{"compound": "LaFeC2", "space_group": "Cc", "method": "r2SCAN + SOC", "magnetic anisotropy constant [MJ/m³]": 0.18, "magnetic anisotropy energy [meV per magnetic atom]": 0.064}